Within r²SCAN, MgMn3Pd12 [P4/mmm, no. 123] is found to have a magnetic moment per formula unit of 0.00 μB.

Within r²SCAN, MgTa2C [P-3m1, no. 164] is found to have a magnetic moment per formula unit of 0.00 μB.

Within r²SCAN, HfTa5Nb6 [Immm] is found to have a magnetic moment per formula unit of 0.00 μB.

FeCo2NiPt2 [Cmmm, no. 65] was studied in r²SCAN, where its magnetic moment per formula unit equals 8.50 μB.

SrPdN [P42/mmc] was studied in GGA-PBE, where its magnetic moment per formula unit equals 0.00 μB.

TbB [R-3m] was studied in r²SCAN+D4 (remark: 4f moments left out; the magnetic order is undecided), where its magnetic moment per formula unit equals 0.09 μB.

Fe2AsTe3 [Pm, no. 6] was studied in r²SCAN, where its magnetic moment per formula unit equals 1.07 μB.

Cr5Ir [P4/mmm, no. 123] was studied in MS2 (remark: doubtful: the run may have ended in a false, metastable or unconverged electronic or spin state), where its magnetic moment per formula unit equals 2.89 μB.

CdIn2Sn [P4/mmm, no. 123] was studied in r²SCAN+rVV10, where its magnetic moment per formula unit equals 0.00 μB.

Within GGA-PBE, RuCoNiAl [F-43m, no. 216] (remark: another spin order may be lower) is found to have a magnetic moment per formula unit of 1.94 μB.

Within r²SCAN, UHf4N5 [R-3m] (remark: the magnetic order is undecided) is found to have a magnetic moment per formula unit of 0.00 μB.

Within r²SCAN+rVV10, CaKrCl2 [R-3m, no. 166] is found to have a magnetic moment per formula unit of 0.00 μB.

Within SOGGA, RuNiPtIn [F-43m, no. 216] (remark: another spin order may be lower) is found to have a magnetic moment per formula unit of 1.48 μB.

Within r²SCAN, Hf3GaC2 [P63/mmc, no. 194] is found to have a magnetic moment per formula unit of 0.00 μB.

Within MS1, InSnCrF6 [P3, no. 143] (remark: another spin order may be lower) is found to have a magnetic moment per formula unit of 3.00 μB.

Within GGA-PBEsol, Hf6C5N [C2/m, no. 12] is found to have a magnetic moment per formula unit of 0.00 μB.

SmRu2Si2 [I4/mmm, no. 139] was studied in PBEsol+U (remark: other calculations of this phase find no net moment), where its magnetic moment per formula unit equals 5.22 μB.

VMn2Si6 [C222, no. 21] was studied in r²SCAN, where its magnetic moment per formula unit equals 0.00 μB.

Rb2Au3Tl [Pmma] was studied in GGA-PBE, where its magnetic moment per formula unit equals 0.00 μB.

Within r²SCAN, K2Cu2TeO6 [C2/m] is found to have a magnetic moment per formula unit of 0.00 μB.

Within r²SCAN, Be2PdS3 [P42/mmc, no. 131] is found to have a magnetic moment per formula unit of 0.00 μB.

Within r²SCAN, CaGaSn [P-6m2] is found to have a magnetic moment per formula unit of 0.00 μB.

Within r²SCAN, ScCu4Sn [F-43m, no. 216] is found to have a magnetic moment per formula unit of 0.00 μB.

Within r²SCAN, SrCuBeGaSe4 [P31, no. 144] is found to have a magnetic moment per formula unit of 0.00 μB.